{"compound": "SrCaCuO3", "space_group": "C2/m", "method": "r²SCAN+U", "unsigned quadrupole coupling constant (QCC) of Ca [MHz]": 0.756, "highest zero-field quadrupole resonance frequency of the Ca nuclei [MHz]": 0.159, "electric field gradient Vzz at Cu [×10²¹ V/m²]": 0.53, "Cu quadrupolar asymmetry parameter ηQ": 0.65, "unsigned quadrupole coupling constant (QCC) of Cu [MHz]": 2.81, "highest zero-field quadrupole resonance frequency of the Cu nuclei [MHz]": 1.50}